[DFT-PBEsol] cubic gold germanide (Au7Ge) [Fm-3m]: unit cell volume (32 atoms) = 556.0 Å³
[HSE12s] hexagonal molybdenum tin nitride (Mo2SnN) [P6_3/mmc]: unit cell volume = 116.4 Å³, number of formula units Z = 2
[r²SCAN+D3(BJ)] cubic bismuth oxide (Bi2O3) [Fd-3m]: unit cell volume (80 atoms) = 1399 Å³
[r²SCAN+rVV10] rhombohedral thallium cadmium tin bromide (Tl2CdSnBr6) [R3]: unit cell volume (hexagonal axes) = 1007 Å³, number of formula units Z = 3
[DFT-PBEsol] tetragonal Ba-Nd-Zn compound Ba3NdZn4 [P4/mmm]: unit cell volume = 235.3 Å³, number of atoms in the cell = 8, volume per atom = 29.41 Å³
[DFT-r2SCAN] orthorhombic Pd-Ag compound PdAg5 [Immm]: unit cell volume = 205.9 Å³, number of atoms in the cell = 12
[DFT-r2SCAN] rock salt NbC [Fm-3m]: unit cell volume (Z = 4) = 90.00 Å³
[MACE-MPA-0 (machine-learned potential)] tetragonal ZrHf2SiO8 [I-42m]: unit cell volume (Z = 2) = 260.8 Å³, volume per atom = 10.87 Å³
[DFT-PBEsol] trigonal cobalt zinc oxide (CoZn5O6) [P3m1]: unit cell volume = 141.2 Å³, number of atoms in the cell = 12
[r²SCANh] SrBi2O6 [P-31m]: unit cell volume (Z = 1) = 142.6 Å³
[r²SCAN+rVV10] orthorhombic barium indium oxide (Ba2InO) [Cmcm]: unit cell volume (16 atoms) = 459.8 Å³
[DFT-HSE06] MgAg5 [F-43m]: unit cell volume = 465.1 Å³, number of atoms in the cell = 24
[DFT-r2SCAN] rhombohedral Nb3K3RbSbO12 [R3m]: unit cell volume (hexagonal axes, Z = 3) = 774.6 Å³, volume per atom = 12.91 Å³
[SevenNet-l3i5 (machine-learned potential)] orthorhombic Zn3SSe2 [Imm2]: unit cell volume (12 atoms) = 269.6 Å³
[SevenNet-l3i5 (machine-learned potential)] orthorhombic Ni-Cu compound NiCu [Cmmm]: unit cell volume = 45.06 Å³, number of atoms in the cell = 4
[DFT-r2SCAN] tetragonal calcium indium selenide (CaIn2Se4) [P-42m]: unit cell volume (Z = 1) = 226.8 Å³
[r²SCAN+D3(BJ)] NbZrSe2Te2 [Cm]: unit cell volume (Z = 2) = 311.5 Å³, volume per atom = 25.96 Å³
[DFT-PBE] orthorhombic Ba-Ni-Bi compound BaNiBi [Pnma]: unit cell volume (12 atoms) = 322.3 Å³
[rev-vdW-DF2] gamma-H4NBr [P4/nmm]: unit cell volume = 131.6 Å³, number of atoms in the cell = 12
[DFT-r2SCAN] La3RhGa3 [C2/m]: unit cell volume (Z = 4) = 702.8 Å³
[r²SCAN+SOC] trigonal calcium lanthanum silver arsenide (CaLaAg2As2) [P-3m1]: unit cell volume (6 atoms) = 138.9 Å³
[MACE-MPA-0 (machine-learned potential)] hexagonal Sc-Co-Al-Ga compound Sc3CoAl3Ga2 [P-62m]: unit cell volume = 154.0 Å³, number of formula units Z = 1
[DFT-r2SCAN] rhombohedral ZnK2GeF6 [R-3]: unit cell volume (hexagonal axes) = 446.1 Å³, number of formula units Z = 3
[DFT-r2SCAN] Li2HgBr4 [I-42m]: unit cell volume = 409.7 Å³, number of atoms in the cell = 14
[PET-OMAD-S (machine-learned potential)] CaCu6Ge2 [P4/mmm]: unit cell volume = 130.2 Å³, number of atoms in the cell = 9, volume per atom = 14.47 Å³
[mBEEF] trigonal ScKSSe [P3m1]: unit cell volume (4 atoms) = 109.1 Å³, volume per atom = 27.27 Å³
[DFT-HSE06] Al2GeSe [P-4m2]: unit cell volume = 95.40 Å³, number of atoms in the cell = 4
[DFT-r2SCAN] monoclinic TaMgLaBaN4 [P2_1/c]: unit cell volume = 523.8 Å³, number of atoms in the cell = 32
[DFT-r2SCAN] trigonal PbCsO6I [P312]: unit cell volume = 174.8 Å³, number of formula units Z = 1
[DFT-r2SCAN] rhombohedral Ti-Ni compound Ti3Ni4 [R-3]: unit cell volume (hexagonal axes) = 539.7 Å³, number of formula units Z = 6
[DFT-PBEsol] trigonal Hg5Pb3S6Se2 [P3m1]: unit cell volume = 465.9 Å³, number of formula units Z = 1
[DFT-r2SCAN] orthorhombic strontium copper neptunium sulfide (SrCuNpS3) [Cmcm]: unit cell volume = 547.7 Å³, number of atoms in the cell = 24